## Y3AgAl [Cmcm]
r2SCAN meta-GGA results
E_above_hull: 38 meV atom⁻¹
cohesive energy per atom: 4.06 eV per atom
density of states at the Fermi level: 0.71 per eV per atom
band-structure Sommerfeld coefficient γ_band: 8.35 mJ/(mol K²)
D_calc: 5.11 g/cm^3